First-principles data

r2SCAN predicts that Cu2Pt3Sr (P6/mmm, no. 191) has a colour parameter L* of 83, an a* value of -1, a colour coordinate b* of 4 and a C* of 5. r2SCAN+rVV10 predicts that TaTeSe (P2_1/m, no. 11) has a number of electrons in occupied 4p states per Se atom of 4.3 and a barycentre of the filled part of the Se 4p band referenced to the Fermi energy of -4.04 eV. r2SCAN predicts that PtIrCa (Imma, no. 74) has an abs. cross section per particle volume (small sphere in water, 400–700 nm) of 15 μm²/μm³ and an abs. cross section per particle volume (small sphere in water, 700–1350 nm) of 3.3 μm²/μm³. r2SCAN predicts that ZnRu2Mo (P4/mmm, no. 123) has a closest Ru–Zn contact distance of 2.63 Å and a closest Mo–Ru contact distance of 2.64 Å. HSE06 predicts that NiSO3·5H2O (P1, no. 1) has a theoretical lowest direct bandgap of 5.14 eV. r2SCAN gives Hg4Cu2Sc3 (P-6, no. 174) a cell volume per atom of 19 Å^3/atom. r2SCAN gives WTaTiC3 (P3m1, no. 156) a total magnetic moment per atom of 0.0 μB/atom. r2SCAN with HSE06's shift gives a-Ge0.47S0.3Te0.23 (remark: a learned potential made the glass; this method failed a lab check: Tauc gap, between like materials) a theoretical optical band gap (Tauc) of 0.605 eV. PBEsol gives Hg3Zn5S5Se3 (P3m1) (+2.4% biaxial strain in the (0001) plane, other dimensions held) a frequency of the lowest Γ-point optical mode (negative values denote imaginary frequencies) of 16.90 cm-1. r2SCAN predicts that Sc2Fe3Sn (P63/mmc) has a Sc-site Vzz of -0.75 ×10²¹ V/m², an EFG asymmetry (Sc) of 0.00, a magnitude of the Sc quadrupole coupling constant of 3.99 MHz, a highest NQR transition frequency for Sc of 0.856 MHz, a Fe-site Vzz of -5.82 ×10²¹ V/m² and an EFG asymmetry (Fe) of 0.03. r2SCAN gives Pt2Ni2V (C2/c, no. 15) a closest V–Ni contact distance of 2.49 Å and a closest Ni–Pt contact distance of 2.55 Å. r2SCAN gives ScZr2Ir (Immm) a Sc 3d contribution to N(EF) in states per eV per Sc atom of 0.52, a Zr 4d contribution to N(EF) in states per eV per Zr atom of 0.83 and an Ir 5d contribution to N(EF) in states per eV per Ir atom of 0.34. r2SCAN predicts that Cu2Zn3 (P-3m1) has a closest Cu–Zn contact distance of 2.44 Å. r2SCAN predicts that Hf2Mn3Al (R-3m) has a cell volume per atom of 16 Å^3/atom. r2SCAN predicts that MgGa12Al6 (R-3m) has an imaginary part of the interband dielectric function at 0.5 eV of 312, an imaginary part of the interband dielectric function at 0.75 eV of 152, an imaginary part of the interband dielectric function at 1 eV of 94, an imaginary part of the interband dielectric function at 1.25 eV of 61, an imaginary part of the interband dielectric function at 1.5 eV of 42 and an imaginary part of the interband dielectric function at 2 eV of 25. r2SCAN predicts that Ag3Zn2Ga3 (P-1) has a Zn-site Vzz of 3.74 ×10²¹ V/m², an EFG asymmetry (Zn) of 0.21, a magnitude of the Zn quadrupole coupling constant of 11.0 MHz and a highest NQR transition frequency for Zn of 3.28 MHz.